Computed values

Compound, Symmetry, Functional, Result
tetragonal PbBiO₂F, P4/nmm, optB86b-vdW, volume of the conventional unit cell (Z = 2) 172.5 Å³
trigonal Mg₂In₂SeS₄, P3̄m1, r2SCAN+rVV10, unit cell volume 206.3 Å³; number of formula units Z 1
rhombohedral Hg₂BiCl, R3m, PBE+D4, "conventional cell volume (hexagonal axes, Z = 3) 425.3 Å³"
ZrSn2Si3O12, P1, GGA-PBEsol, conventional cell volume (18 atoms) 266.5 Å³
cubic EuOs₄Sb₁₂, Im3̄, BLYP, unit-cell volume 894.2 Å³; number of formula units Z 2
trigonal Ba₃RuSb₂O₆, P3̄m1, r²SCAN, conventional cell volume 204.8 Å³; number of atoms in the cell 12
Ba3SnTi2O9, P4/mmm, WC, volume of the unit cell 197.9 Å³; number of formula units Z 1
orthorhombic Ti₂TaVSe₈, Cmm2, GGA-PBEsol, unit-cell volume (24 atoms) 518.8 Å³